Calculated properties

RbGaH2P2O6 (P63mc)
functional: r2SCAN
unit cell volume (24 atoms): 308.4 Å³

ZnCo2Si (Fm-3m)
functional: r2SCAN
unit cell volume: 173.1 Å³
number of atoms in the cell: 16

SrCaZnBiAs (Cmc21)
functional: HSE06
unit cell volume (20 atoms): 573.0 Å³

AuPd3Ca2Si4 (P-4m2)
functional: r2SCAN
unit cell volume: 177.1 Å³
number of atoms in the cell: 10

MgAuAl (Cmcm)
functional: r2SCAN
unit cell volume (12 atoms): 216.5 Å³

ZnPtSrSi2 (I-4m2)
functional: r2SCAN
unit cell volume (10 atoms): 183.2 Å³
volume per atom: 18.32 Å³

Cs6AgAuO2 (P-6m2)
functional: r2SCAN+D4
unit cell volume (10 atoms): 382.8 Å³

GaInAsP (Pmm2)
functional: PET-OMat-S (machine-learned potential)
unit cell volume (4 atoms): 100.3 Å³
volume per atom: 25.06 Å³

H2Si6CO11 (Cm)
functional: r2SCAN+rVV10
unit cell volume: 665.2 Å³
number of atoms in the cell: 40
volume per atom: 16.63 Å³

ZrHf2N (Cmmm)
functional: r2SCAN+SOC
unit cell volume: 140.9 Å³
number of atoms in the cell: 8

Ni2SSe (P-6m2)
functional: r2SCAN
unit cell volume (4 atoms): 56.80 Å³

ZrP2O6H2 (P-3m1)
functional: SevenNet-0+D3(BJ) (machine-learned potential)
unit cell volume (11 atoms): 140.7 Å³